[DFT-r2SCAN] europium technetium oxide Eu3TcO6 (R-3): states at the Fermi level per eV per atom of its element (Eu 5d) = 0.038, states at the Fermi level per eV per atom of its element (Eu 4f) = 3.23, states at the Fermi level per eV per atom of its element (Tc 4d) = 0.28, states at the Fermi level per eV per atom of its element (O 2p) = 0.12
[DFT-r2SCAN] Ca3Zn2P4 (C2/m): states at the Fermi level per eV per atom of its element (Ca 3d) = 0.056, states at the Fermi level per eV per atom of its element (Zn 3d) = 0.003, states at the Fermi level per eV per atom of its element (P 3p) = 0.078
[DFT-r2SCAN] intermetallic AgAuZn (P63/mmc): states at the Fermi level per eV per atom of its element (Ag 4d) = 0.045, states at the Fermi level per eV per atom of its element (Au 5d) = 0.056, states at the Fermi level per eV per atom of its element (Zn 3d) = 0.005
[DFT-r2SCAN] intermetallic CrFePd4 (P4/mmm): states at the Fermi level per eV per atom of its element (Cr 3d) = 1.05, states at the Fermi level per eV per atom of its element (Fe 3d) = 0.89, states at the Fermi level per eV per atom of its element (Pd 4d) = 0.45
[DFT-r2SCAN] MgPd5Cu2 (I4/mmm): states at the Fermi level per eV per atom of its element (Pd 4d) = 0.73, states at the Fermi level per eV per atom of its element (Cu 3d) = 0.15
[r2SCAN+rVV10] CeHBr (R-3m): states at the Fermi level per eV per atom of its element (Ce 5d) = 0.11, states at the Fermi level per eV per atom of its element (Ce 4f) = 0.76, states at the Fermi level per eV per atom of its element (H 1s) = 0.001, states at the Fermi level per eV per atom of its element (Br 4p) = 0.006
[DFT-r2SCAN] intermetallic Sc3Pt5 (Cmmm): states at the Fermi level per eV per atom of its element (Sc 3d) = 0.49, states at the Fermi level per eV per atom of its element (Pt 5d) = 0.21
[DFT-r2SCAN] ordered Cu2Sn0.5Ge0.5 (Cmcm): states at the Fermi level per eV per atom of its element (Cu 3d) = 0.12, states at the Fermi level per eV per atom of its element (Sn 5s) = 0.094, states at the Fermi level per eV per atom of its element (Sn 5p) = 0.42, states at the Fermi level per eV per atom of its element (Ge 4s) = 0.085, states at the Fermi level per eV per atom of its element (Ge 4p) = 0.55
[DFT-r2SCAN] barium nickel silicide BaNi3Si2 (P63/mmc): states at the Fermi level per eV per atom of its element (Ba 5d) = 0.59, states at the Fermi level per eV per atom of its element (Ni 3d) = 0.60, states at the Fermi level per eV per atom of its element (Si 3p) = 0.37
[r2SCAN+rVV10] La4BiAs2P (P2/m): states at the Fermi level per eV per atom of its element (La 5d) = 0.033, states at the Fermi level per eV per atom of its element (La 4f) = 0.009, states at the Fermi level per eV per atom of its element (Bi 6s) = 0.00, states at the Fermi level per eV per atom of its element (Bi 6p) = 0.063, states at the Fermi level per eV per atom of its element (As 4s) = 0.00, states at the Fermi level per eV per atom of its element (As 4p) = 0.031
[r2SCAN+rVV10] intermetallic BaAuBi (P63/mmc): states at the Fermi level per eV per atom of its element (Ba 5d) = 0.023, states at the Fermi level per eV per atom of its element (Au 5d) = 0.013, states at the Fermi level per eV per atom of its element (Bi 6s) = 0.004, states at the Fermi level per eV per atom of its element (Bi 6p) = 0.051
[DFT-r2SCAN] YRh3Sn2 (P6/mmm): states at the Fermi level per eV per atom of its element (Y 4d) = 0.46, states at the Fermi level per eV per atom of its element (Rh 4d) = 0.34, states at the Fermi level per eV per atom of its element (Sn 5s) = 0.036, states at the Fermi level per eV per atom of its element (Sn 5p) = 0.25
[DFT-r2SCAN] intermetallic HoHg3 (P63/mmc): states at the Fermi level per eV per atom of its element (Ho 5d) = 1.00, states at the Fermi level per eV per atom of its element (Hg 5d) = 0.020
[DFT-r2SCAN] Pt2Sn (I4/mmm): states at the Fermi level per eV per atom of its element (Pt 5d) = 0.24, states at the Fermi level per eV per atom of its element (Sn 5s) = 0.079, states at the Fermi level per eV per atom of its element (Sn 5p) = 0.32
[r2SCAN+rVV10] Ni11Ge2Te4 (P4mm): states at the Fermi level per eV per atom of its element (Ni 3d) = 0.54, states at the Fermi level per eV per atom of its element (Ge 4s) = 0.014, states at the Fermi level per eV per atom of its element (Ge 4p) = 0.25, states at the Fermi level per eV per atom of its element (Te 5s) = 0.013, states at the Fermi level per eV per atom of its element (Te 5p) = 0.41
[DFT-r2SCAN] intermetallic NbZn (P4/mmm): states at the Fermi level per eV per atom of its element (Nb 4d) = 0.72, states at the Fermi level per eV per atom of its element (Zn 3d) = 0.013
[DFT-r2SCAN] intermetallic Sr3Mg7Ag4 (C2/m): states at the Fermi level per eV per atom of its element (Sr 4d) = 0.87, states at the Fermi level per eV per atom of its element (Ag 4d) = 0.028
[DFT-r2SCAN] intermetallic Sc4Al3Sn (Pmm2): states at the Fermi level per eV per atom of its element (Sc 3d) = 1.19, states at the Fermi level per eV per atom of its element (Al 3p) = 0.40, states at the Fermi level per eV per atom of its element (Sn 5s) = 0.008, states at the Fermi level per eV per atom of its element (Sn 5p) = 0.17
[r2SCAN+rVV10] niobium vanadium selenide NbVSe4 (P-6m2): states at the Fermi level per eV per atom of its element (Nb 4d) = 0.72, states at the Fermi level per eV per atom of its element (V 3d) = 0.20, states at the Fermi level per eV per atom of its element (Se 4p) = 0.061
[r2SCAN+rVV10] TiNbTe4 (P2/m): states at the Fermi level per eV per atom of its element (Ti 3d) = 1.13, states at the Fermi level per eV per atom of its element (Nb 4d) = 1.37, states at the Fermi level per eV per atom of its element (Te 5s) = 0.006, states at the Fermi level per eV per atom of its element (Te 5p) = 0.20
[r2SCAN+U] Ca2NiIO6 (P21/c): states at the Fermi level per eV per atom of its element (Ca 3d) = 0.006, states at the Fermi level per eV per atom of its element (Ni 3d) = 0.051, states at the Fermi level per eV per atom of its element (I 5p) = 0.001, states at the Fermi level per eV per atom of its element (O 2p) = 0.084
[DFT-r2SCAN] Th5Fe19P12 (C2/m): states at the Fermi level per eV per atom of its element (Th 6d) = 0.22, states at the Fermi level per eV per atom of its element (Th 5f) = 0.18, states at the Fermi level per eV per atom of its element (Fe 3d) = 0.56, states at the Fermi level per eV per atom of its element (P 3p) = 0.098
[DFT-r2SCAN] intermetallic MnPtZn4 (Cmmm): states at the Fermi level per eV per atom of its element (Mn 3d) = 0.32, states at the Fermi level per eV per atom of its element (Pt 5d) = 0.18, states at the Fermi level per eV per atom of its element (Zn 3d) = 0.008
[DFT-r2SCAN] intermetallic CrFe2Rh3 (Cmmm): states at the Fermi level per eV per atom of its element (Cr 3d) = 1.51, states at the Fermi level per eV per atom of its element (Fe 3d) = 0.51, states at the Fermi level per eV per atom of its element (Rh 4d) = 0.48
[DFT-r2SCAN] intermetallic Y3NiPd2 (P21/m): states at the Fermi level per eV per atom of its element (Y 4d) = 0.86, states at the Fermi level per eV per atom of its element (Ni 3d) = 0.29, states at the Fermi level per eV per atom of its element (Pd 4d) = 0.11
[DFT-r2SCAN] Fe2AuO (Ima2): states at the Fermi level per eV per atom of its element (Fe 3d) = 0.52, states at the Fermi level per eV per atom of its element (Au 5d) = 0.042, states at the Fermi level per eV per atom of its element (O 2p) = 0.059
[DFT-r2SCAN] intermetallic Zr6Co2Sn (Immm): states at the Fermi level per eV per atom of its element (Zr 4d) = 1.06, states at the Fermi level per eV per atom of its element (Co 3d) = 0.68, states at the Fermi level per eV per atom of its element (Sn 5s) = 0.017, states at the Fermi level per eV per atom of its element (Sn 5p) = 0.24
[DFT-r2SCAN] intermetallic CoNi2AuAl4 (R-3m): states at the Fermi level per eV per atom of its element (Co 3d) = 0.48, states at the Fermi level per eV per atom of its element (Ni 3d) = 0.29, states at the Fermi level per eV per atom of its element (Au 5d) = 0.062, states at the Fermi level per eV per atom of its element (Al 3p) = 0.15
[DFT-r2SCAN] intermetallic Ca12Pd6Sn (Im-3): states at the Fermi level per eV per atom of its element (Ca 3d) = 0.28, states at the Fermi level per eV per atom of its element (Pd 4d) = 0.080, states at the Fermi level per eV per atom of its element (Sn 5s) = 0.005, states at the Fermi level per eV per atom of its element (Sn 5p) = 0.28
[DFT-r2SCAN] intermetallic La2Ir3CuGa4 (P-4m2): states at the Fermi level per eV per atom of its element (La 5d) = 0.80, states at the Fermi level per eV per atom of its element (La 4f) = 0.11, states at the Fermi level per eV per atom of its element (Ir 5d) = 0.62, states at the Fermi level per eV per atom of its element (Cu 3d) = 0.17, states at the Fermi level per eV per atom of its element (Ga 4s) = 0.067, states at the Fermi level per eV per atom of its element (Ga 4p) = 0.53
[DFT-r2SCAN] gold zirconium oxide AuZr2O2 (I4/mmm): states at the Fermi level per eV per atom of its element (Au 5d) = 0.060, states at the Fermi level per eV per atom of its element (Zr 4d) = 0.85, states at the Fermi level per eV per atom of its element (O 2p) = 0.071
[DFT-r2SCAN] scandium cobalt silicide ScCo6Si4 (P-6m2): states at the Fermi level per eV per atom of its element (Sc 3d) = 0.35, states at the Fermi level per eV per atom of its element (Co 3d) = 0.62, states at the Fermi level per eV per atom of its element (Si 3p) = 0.12